Holes in Sn2Sb2Te5 (P-3m1) was studied in r²SCAN + spin-orbit coupling (remark: The undoped crystal's own electrons and holes change the coefficient by 10 μV/K or more up to 10¹⁹ per cm³ at 300 K, up to 10²⁰ at 600 K and up to 10²⁰ at 900 K, and the second set's often at heavier doping and lower temperature too. Those values hang on the overlap, and on giving electrons and holes the same relaxation time. r2SCAN can close a real gap), where its Seebeck coefficient S at T = 300 K and doping concentration 1e+18 cm⁻³ equals 78 uV/K, its Seebeck coefficient S at T = 300 K and doping concentration 1e+19 cm⁻³ equals 89 uV/K and its Seebeck coefficient S at T = 300 K and doping concentration 1e+20 cm⁻³ equals 74 uV/K.

Ba₂FeInO₅ (#74) was studied in r²SCAN+U, where its d(log moment)/d(log volume) equals 0.06 and its bulk modulus equals 107 GPa.

Within r²SCAN + spin-orbit coupling, Mn₂CoZnN (#123) is found to have a μ_orb of Co (spins ∥ c) of 0.074 Bohr magnetons, a μ_orb of Zn (spins ∥ c) of -0.002 Bohr magnetons and a μ_orb of N (spins ∥ c) of -0.003 Bohr magnetons.

A selenium-on-oxygen antisite defect in YScO₂Se (#11) (2e position (0.97, 0.25, 0.1), grown under conditions most conducive to this defect) was studied in r²SCAN with HSE06 band edges, where its E_form at the VBM (q = +4) equals 0.07 eV, its E_form at the VBM (q = +3) equals 0.29 eV, its E_form at the VBM (q = +1) equals 1.63 eV and its E_form at the VBM (q = 0) equals 2.49 eV.

Ca₂RuSi₂ (#12) was studied in r2SCAN, where its elastic stiffness C46 equals 1.0 GPa.

RbO4Cl (I-42m) was studied in PBEsol, where its ΔEf equals -0.76 eV per atom. As measured, RbO4Cl (Pnma) has a formation enthalpy of -437.19 kJ/mol (298 K).

Within r²SCAN+U, NaMgFeF6 (P321) is found to have an onset of opposite-spin states below the top of the valence band of 0.83 eV and a conduction band edge splitting ΔEc between spin channels of 3.26 eV.

RbNa₂Mn₃(P₂O₇)₂Cl (#15) was studied in r²SCAN+U, where its 4p orbital population per Rb atom (occupied states) equals 6.0, its occupied Rb 4p band centre relative to the VBM equals -9.89 eV, its 3d orbital population per Mn atom (occupied states) equals 5.2, its occupied Mn 3d band centre relative to the VBM equals -2.25 eV, its 3p orbital population per P atom (occupied states) equals 1.1 and its occupied P 3p band centre relative to the VBM equals -6.30 eV.

Within r²SCAN with HSE06 band edges, a substitutional tin impurity at the gallium site in MgGaF₅ (#20) is found to have a zero-phonon line energy E_ZPL for capture of a hole by the defect with charge 0 of 6.13 eV, a relaxation energy for hole capture in charge state 0 of 2.15 eV, a mean phonon energy ħω for hole capture at q = 0 of 60 meV, a HR factor S, lower limit (h⁺ capture, charge state 0) of 35.6, a classical barrier for nonradiative hole capture in charge state 0 of 1.85 eV and a peak emission energy Eem for hole capture at charge 0 (if radiative) of 3.98 eV.

Within r2SCAN, GdNi2As2 (I4/mmm) is found to have a G-modulus of 47.0 GPa, a tensile modulus of 125 GPa, a Poisson's ratio of 0.33, a crystal density of 8.77 g/cm3, a bulk modulus of 123 GPa and an A^U of 1.0.

LaBO₃ (#62) (absolute temperature 600 K) was studied in r2SCAN, where its median heat-carrier MFP equals 7.1 nm, its median heat-carrier speed equals 2.8 km s⁻¹ and its median lifetime of heat-carrying phonons equals 2.4 ps.

K4P3 (Cmcm) was studied in r²SCAN+rVV10, where its elastic stiffness C44 equals 9.9 GPa, its elastic stiffness C55 equals 18.7 GPa and its elastic stiffness C66 equals 16.8 GPa.

C16H10N4O5 (C2/c) was studied in r²SCAN+rVV10, where its average net Bader charge per C atom equals 0.40 e, its average net Bader charge per H atom equals 0.30 e, its average net Bader charge per O atom equals -1.23 e and its average net Bader charge per N atom equals -0.83 e.

ZrSe₅ (#63) (under uniaxial strain of -2.4% in the [001] direction, other dimensions fixed) was studied in PET-OMAD-S+D3(BJ) (machine-learned potential), where its minimum optical phonon frequency ω_min at the Γ point (imaginary modes negative) equals 33.26 1/cm.

LuFe₄B (#191) was studied in r2SCAN (remark: metallic, and in good metals electrons carry most of the heat), where its PBEsol Wiedemann-Franz electronic thermal conductivity κel at 300 K equals 23 W m⁻¹ K⁻¹, its Pugh's ratio B/G equals 1.73, its vl equals 5.67 km s⁻¹, its transverse speed of sound equals 3.24 km s⁻¹, its average sound velocity equals 3.60 km s⁻¹, its TD equals 459 K and its κ_min equals 1.2 W m⁻¹ K⁻¹.

Ru on Cu's site in Cu6Zn3Sn3Se4S8 (Cm) was studied in the study of a defect (r²SCAN, against HSE06's band edges), where its formation energy of the defect with the Fermi level at mid-gap, under growth conditions that favour it equals 2.47 eV.

The neutral carbon interstitial in V₂MoFe (#123) (32 atoms per supercell) was studied in PBEsol (remark: doubtful: the average over energy may be far from the value at the Fermi level itself, and can even change the other way), where its DOS near EF (about ±0.4 eV) equals 0.760 states/eV per atom.

Within r²SCAN+rVV10 shifted to the HSE06 gap, RbUH₂Br₈ (#2) is found to have a static refractive index n(0) of 1.82, a high-frequency dielectric constant ε∞ of 3.30, a n(589 nm) of 1.89, a birefringence Δn at long wavelengths of 0.060, a Δn at 589 nm of 0.064 and a Vd of 14.

A substitutional aluminum impurity at the silicon site in antifluorite Mg₂Si (in the growth regime where the defect forms most readily) was studied in r²SCAN with HSE06 band edges, where its E_form at the VBM (q = 0) equals 1.18 eV and its E_form at the VBM (q = -1) equals 1.29 eV.

Within r²SCAN+U, VO₂ (#2) is found to have a high-frequency edge of the phonon DOS of 872 1/cm, a phonon band center of 401 1/cm, a Debye temperature from the mean phonon frequency of 770 K, a width of the widest forbidden frequency range between phonon bands of 0 1/cm, a vibrational zero-point energy of 74.6 meV/atom and a cv at 298 K of 0.654 J/(g K). Experimentally, VO2 (P21/c) has a Debye temperature of 750 K.

Free holes in orthorhombic HgO was studied in r²SCAN + spin-orbit coupling, where its highest power factor normalised by the relaxation time at 300 K equals 25 ×10¹⁰ W/(m K² s), its highest power factor normalised by the relaxation time at 600 K equals 60 ×10¹⁰ W/(m K² s) and its highest power factor normalised by the relaxation time at 900 K equals 85 ×10¹⁰ W/(m K² s).

C10H10CrO5S (P-1) was studied in r²SCAN+rVV10, where its electron effective mass along a direction 30° from [101] equals 21 m₀ and its electron effective mass along a direction 21° from [101̄] equals 25 m₀.

MgZn₅S₄Te₂ (#146) was studied in SevenNet-l3i5 (machine-learned potential), where its ΔEf equals -0.75 eV per atom.

Within r²SCAN+rVV10, BaAgTe₂ (#129) is found to have a silver electric field gradient (Vzz) of 0.22 ×10²¹ V/m², an EFG asymmetry parameter η at the Ag site of 0.00, a barium electric field gradient (Vzz) of -0.75 ×10²¹ V/m², an EFG asymmetry parameter η at the Ba site of 0.00, a Ba quadrupolar coupling constant CQ (absolute value) of 4.29 MHz and a highest NQR transition frequency for Ba of 2.15 MHz.

C16H12Cl2O3 (Cc) was studied in r²SCAN+rVV10, where its hull distance equals 236 meV/atom, its E_coh equals 5.12 eV per atom and its crystal density equals 1.60 g/cm3.

Y2PtAg (P21/m) was studied in r2SCAN, where its silver electric field gradient (Vzz) equals -6.60 ×10²¹ V/m² and its EFG asymmetry parameter η at the Ag site equals 0.91.

RbMgSb (#129) was studied in LDA (remark: without LO-TO splitting), where its highest optical phonon frequency at Γ equals 264 1/cm.

Na₂PbCuF₆ (#14) was studied in r²SCAN+U, where its mean atomic volume equals 14.0 Å³/atom.

Na₂HOBr (#11) was studied in r²SCAN+D3(BJ), where its mean atomic volume equals 16.1 Å³/atom.

Within r²SCAN shifted to the HSE06 gap, Ba₂YNpO₆ (#12) is found to have a static refractive index n(0) of 1.97, a high-frequency dielectric constant ε∞ of 3.87, a n(589 nm) of 2.00, a birefringence Δn at long wavelengths of 0.016, a Δn at 589 nm of 0.018 and a Vd of 38.

Within vdW-DF3-opt2, rock-salt InSe (Fm-3m) (+1.5% biaxial strain in the (001) plane) is found to have a minimum optical phonon frequency ω_min at the Γ point (imaginary modes negative) of 73.38 1/cm.

Within r2SCAN, LaRu₂RhGa₄ (#166) is found to have a ρλ along the worst axis of 31.9 ×10⁻¹⁶ Ω m².